BiGaTeO6 (space group P312); r²SCAN with HSE06 band edges; p type limit above valence band: 0.87 eV; n type limit below conduction band: 1.18 eV
HgCdTe2 (space group Pmn21); r²SCAN+rVV10 with HSE06 band edges; p type limit above valence band: -0.43 eV; n type limit below conduction band: -0.34 eV
wurtzite InAs (space group P6_3mc); r²SCAN+rVV10 with HSE06 band edges; p type limit above valence band: -0.75 eV; n type limit below conduction band: -1.17 eV
SrC2O2N2 (space group R3c); r²SCAN with HSE06 band edges; p type limit above valence band: 1.73 eV
Hf2Ba3O7 (space group I4/mmm); r²SCAN with HSE06 band edges; p type limit above valence band: 0.83 eV; n type limit below conduction band: 0.00 eV
fergusonite TaHoO4 (space group C2/c); r²SCAN with HSE06 band edges (remark: only lower bounds); p type limit above valence band: 1.19 eV; n type limit below conduction band: 0.52 eV
NH4CsF2 (space group Pnma); r²SCAN with HSE06 band edges (remark: only lower bounds); p type limit above valence band: 3.95 eV; n type limit below conduction band: 2.00 eV
double perovskite WCa3O6; r²SCAN with HSE06 band edges (remark: only lower bounds); p type limit above valence band: 1.59 eV; n type limit below conduction band: 0.27 eV